Simulation summary

Task: estimate the r²SCAN+rVV10 result for Cs3Pb4Cl12 [Im-3].
Answer: plasma frequency 1.80 eV, rms Fermi velocity 5.06 ×10⁵ m/s and resistivity times mean free path 81.4 ×10⁻¹⁶ Ω m²